Simulation summary

At the r2SCAN+rVV10 level, the sodium osmium tantalum oxide Na2OsTaO6 (C2/m) shows an enthalpy of formation of -2.19 eV per atom.
At the PBE level, Tm2Pt4CdIn (P4/mmm) shows a mass per unit volume of 14.58 g cm⁻³, a signed distance to the hull of all other phases (positive above) of 32 meV/atom and a Fermi-level density of states of 0.46 per eV per atom.
At the WC level, intermetallic Li2AgIn (F-43m) shows a calculated energy gap of 0.00 eV.
At the PBE+D3(BJ) level, a 2D sheet of S2Se2SnZr (P2/m) (1 layer) shows a cleavage energy of 0.38 J m⁻².